Computed values

r2SCAN+U predicts that KFe₂F₇ in I4/mmm, tetragonal has a unit cell volume of 241.2 Å³, a number of atoms in the cell of 20 and a volume per atom of 12.06 Å³.
r2SCAN meta-GGA predicts that GeC in R3m, rhombohedral has a unit-cell volume (hexagonal axes, 30 atoms) of 357.9 Å³.